Computed values

We ran r2SCAN with HSE06 band edges on a vacancy on the Zn sublattice in spinel zinc indate and found that its E(2-/-) - E_VBM is 1.51 eV and its E_CBM - E(2-/-) is 1.44 eV.
We ran DFT-r2SCAN on a Ta atom occupying an Y site in amorphous Y40O60 (mean across sites) (remark: the same calculation in HSE06 failed its lab check; a learned potential made the glass) and found that its E(+/2+) - E_VBM is 3.47 eV, its E(0/+) - E_VBM is 3.40 eV, its E(-/0) - E_VBM is 3.87 eV and its E(0/2+) - E_VBM is 3.44 eV.
We ran DFT-HSE06 on a vacancy on the Si sublattice in Y3CuSiS7 (P6_3, no. 173) (remark: further charges may be stable) and found that its E(0/2+) - E_VBM is 0.99 eV, its E_CBM - E(0/2+) is 1.76 eV, its E(2-/0) - E_VBM is 1.41 eV, its E_CBM - E(2-/0) is 1.34 eV, its E(4-/2-) - E_VBM is 1.87 eV and its E_CBM - E(4-/2-) is 0.87 eV.
When Li at an interstitial site in rock-salt scandium nitride (Fm-3m, no. 225) is calculated with DFT-HSE06, the E(0/+) - E_VBM is 0.92 eV and the E_CBM - E(0/+) is 0.00 eV.
We ran r2SCAN+rVV10 with HSE06 band edges on interstitial H in MgCd4Te5 (I-4m2) and found that its E(-/+) - E_VBM is 1.26 eV and its E_CBM - E(-/+) is 0.60 eV.
We ran DFT-HSE06 on S on Ge's site in In2GeS4 (Pnma) (remark: further charges may be stable) and found that its E(0/2+) - E_VBM is 0.29 eV and its E_CBM - E(0/2+) is 1.00 eV.
We ran DFT-r2SCAN on a defect pair of a P atom occupying a Si lattice site and a Mg atom occupying a Si lattice site in 4H-silicon carbide (P6_3mc, no. 186) and found that its E(0/+) - E_VBM is 0.06 eV and its E(-/0) - E_VBM is 0.51 eV.
We ran DFT-HSE06 on a Mg atom occupying a Ga lattice site in GaAlN2 (P3m1, no. 156) (remark: further charges may be stable) and found that its E(-/0) - E_VBM is 0.48 eV and its E_CBM - E(-/0) is 3.74 eV.
When a defect pair of a Ti atom occupying a Ga lattice site and an In atom occupying a Ga lattice site in beta-gallium oxide (C2/m, no. 12) is calculated with DFT-HSE06, the E(0/+) - E_VBM is 3.54 eV and the E_CBM - E(0/+) is 0.64 eV.
When a Be atom occupying an In lattice site in indium gallium zinc oxide (R3m, no. 160) is calculated with r2SCAN with HSE06 band edges (remark: further charges may be stable), the E(2+/3+) - E_VBM is 0.19 eV, the E_CBM - E(2+/3+) is 2.82 eV, the E(0/2+) - E_VBM is 0.85 eV, the E_CBM - E(0/2+) is 2.16 eV, the E(-/0) - E_VBM is 0.98 eV and the E_CBM - E(-/0) is 2.03 eV.
We ran DFT-r2SCAN on Be on C's site next to O on C's site in C (Fd-3m) and found that its E(0/+) - E_VBM is 0.08 eV, its E(-/0) - E_VBM is 1.70 eV and its E(2-/-) - E_VBM is 4.03 eV.
When a defect pair of a Si atom occupying a Hf lattice site and a La atom occupying a Hf lattice site in ferroelectric orthorhombic hafnium oxide is calculated with PBE0 (remark: some electrons of La_Hf–Si_Hf(-3) may be the host's own), the E(3-/-) - E_VBM is 5.71 eV.
When interstitial Ir in Ir2S3 (Pbcn) is calculated with r2SCAN with HSE06 band edges, the E(-/0) - E_VBM is 1.23 eV and the E_CBM - E(-/0) is 0.55 eV.
We ran r2SCAN with HSE06 band edges on a C atom occupying an O lattice site in P2Te2O9 (Cc, no. 9) (Wyckoff site 4a, x = 0.07, y = 0.09, z = 0.17) (remark: further charges may be stable) and found that its E(-/0) - E_VBM is 2.52 eV, its E_CBM - E(-/0) is 2.55 eV, its E(2-/-) - E_VBM is 2.71 eV and its E_CBM - E(2-/-) is 2.36 eV.
We ran r2SCAN with HSE06 band edges on a Fe atom occupying a Ga lattice site in strontium lanthanum gallate (I4mm, no. 107) (remark: further charges may be stable) and found that its E(+/2+) - E_VBM is 1.57 eV, its E_CBM - E(+/2+) is 3.21 eV, its E(0/+) - E_VBM is 1.98 eV, its E_CBM - E(0/+) is 2.81 eV, its E(-/0) - E_VBM is 3.88 eV and its E_CBM - E(-/0) is 0.91 eV.
When a Cl atom occupying an O lattice site in TmMoO4F (C2/m, no. 12) (Wyckoff position 4i (0.26, 0, 0.45)) is calculated with r2SCAN with HSE06 band edges (remark: further charges may be stable; 4f levels left out), the E(0/+) - E_VBM is 3.61 eV and the E_CBM - E(0/+) is 1.61 eV.
When a defect pair of a Zn atom occupying an In lattice site and a Mo atom occupying an In lattice site in bixbyite indium oxide is calculated with DFT-HSE06 (remark: at or just beyond a band edge in HSE06), the E(0/+) - E_VBM is 2.76 eV and the E_CBM - E(0/+) is -0.16 eV.
We ran DD-RSH-CAM on H at an interstitial site in strontium orthostannate (Cmce, no. 64) and found that its E(-/+) - E_VBM is 4.81 eV and its E_CBM - E(-/+) is 1.33 eV.
When a Cr atom occupying an In lattice site in AuInS (P2_1/c, no. 14) is calculated with DFT-HSE06, the E(-/0) - E_VBM is 0.65 eV and the E_CBM - E(-/0) is 0.73 eV.
We ran r2SCAN with HSE06 band edges on a Zr atom occupying an In lattice site in In(SeO3)(OH) (P-1, no. 2) (Wyckoff position 2i (0.31, 0.69, 0.49)) and found that its E(-/+) - E_VBM is 4.03 eV and its E_CBM - E(-/+) is 1.14 eV.
We ran r2SCAN with HSE06 band edges on an Al atom occupying a Si lattice site in Ga4SiO8 (C2/m, no. 12) (remark: further charges may be stable) and found that its E(-/0) - E_VBM is 1.24 eV and its E_CBM - E(-/0) is 3.35 eV.
We ran DD-RSH-CAM on a vacancy on the Te sublattice in sulvanite-type copper tantalum telluride and found that its E(0/+) - E_VBM is 0.35 eV, its E_CBM - E(0/+) is 1.50 eV, its E(-/0) - E_VBM is 1.69 eV and its E_CBM - E(-/0) is 0.16 eV.
We ran DFT-HSE06 on H at an interstitial site in magnesium diselenite (Pbcn, no. 60) and found that its E(-/+) - E_VBM is 2.77 eV and its E_CBM - E(-/+) is 1.62 eV.
We ran DFT-HSE06 on La on Ge's site in La3CuGeS7 (P63) and found that its E(-/+) - E_VBM is 0.62 eV and its E_CBM - E(-/+) is 2.08 eV.
We ran DFT-HSE06 on a Si atom occupying a B lattice site in CuBSeS (Cc, no. 9) and found that its E(-/+) - E_VBM is 1.90 eV and its E_CBM - E(-/+) is 0.48 eV.
When a Cl atom occupying an O lattice site in laurionite-type lead hydroxyiodide is calculated with DD-RSH-CAM, the E(-/+) - E_VBM is 2.45 eV and the E_CBM - E(-/+) is 1.78 eV.
When an As atom occupying a Te lattice site in InSiTe3 (C2/m, no. 12) (8j site at (0.24, 0.17, 0.74)) is calculated with DFT-HSE06, the E(-/+) - E_VBM is 0.27 eV and the E_CBM - E(-/+) is 0.83 eV.
We ran DFT-HSE06 on a Cl-on-O antisite defect in KZn2(BO3)Cl2 (R32, no. 155) and found that its E(-/+) - E_VBM is 3.95 eV and its E_CBM - E(-/+) is 1.63 eV.
When a S-on-Zn antisite defect in Zn2SeS (P-4m2, no. 115) is calculated with r2SCAN with HSE06 band edges, the E(+/2+) - E_VBM is 0.00 eV, the E_CBM - E(+/2+) is 2.76 eV, the E(0/+) - E_VBM is 0.47 eV, the E_CBM - E(0/+) is 2.28 eV, the E(-/0) - E_VBM is 1.69 eV and the E_CBM - E(-/0) is 1.07 eV.
When H at an interstitial site in SrLaAsSe (R3m, no. 160) is calculated with DFT-HSE06, the E(-/+) - E_VBM is 1.21 eV and the E_CBM - E(-/+) is 0.15 eV.
When a vacancy on the F sublattice in barium hexafluorohafnate (Cmme, no. 67) (Wyck. 16o, x/a = 0.19, y/b = 0.13, z/c = 0.75) is calculated with DD-RSH-CAM (remark: further charges may be stable), the E(0/+) - E_VBM is 11.08 eV, the E_CBM - E(0/+) is 2.18 eV, the E(-/0) - E_VBM is 11.15 eV and the E_CBM - E(-/0) is 2.11 eV.
We ran r2SCAN+rVV10 with HSE06 band edges on a N atom occupying a Se lattice site in MgHgSe2 (P3m1, no. 156) (1b site (1/3, 2/3, 0.11)) and found that its E(-/3+) - E_VBM is 0.19 eV and its E_CBM - E(-/3+) is 0.95 eV.